Computed values

We ran r2SCAN on Zn3CrN4 (space group Pmn21) and found that its rms displacement at 298 K (N, a) is 0.073 Å, its rms displacement at 298 K (N, b) is 0.073 Å and its rms displacement at 298 K (N, c) is 0.072 Å.
When MoCrPt6 (space group P4/mmm) is calculated with r2SCAN, the mean Bader charge (Mo) is 1.29 e, the mean Bader charge (Cr) is 1.12 e and the mean Bader charge (Pt) is -0.40 e.
When wurtzite MgS is calculated with GW (G0W0 from PBE), the calculated smallest direct gap is 5.107 eV.
We ran r2SCAN+rVV10 on 151Eu Mössbauer spectroscopy of Eu2PBr (space group R-3m) and found that its isomer shift against EuF3 (Eu) is -10.0 mm/s, its quadrupole coupling (Eu) is 7.17 mm/s, its field gradient Vzz (Eu) is 5.70 ×10²¹ V/m² and its field gradient's asymmetry (Eu) is 0.00.